Calculated properties

Task: estimate the DFT-r2SCAN result for AgGaS2 (space group R-3m, no. 166).
Answer: volume of the conventional unit cell (hexagonal axes, Z = 3) 244.7 Å³ and volume per atom 20.39 Å³

Q: What does PET-OMat-S (machine-learned potential) give for WMo2Co2 (space group I4mm, no. 107)?
A: The volume of the conventional unit cell is 137.7 Å³, the number of atoms in the cell is 10 and the volume per atom is 13.77 Å³.

Q: What does DFT-r2SCAN give for CoAgSn6 (space group R-3, no. 148)?
A: The volume of the conventional unit cell (hexagonal axes) is 582.6 Å³, the number of atoms in the cell is 24 and the volume per atom is 24.27 Å³.

Q: What does DFT-HSE06 give for Cu2ZnIn2S5 (space group C2221)?
A: The volume of the conventional unit cell is 848.4 Å³ and the number of formula units Z is 4.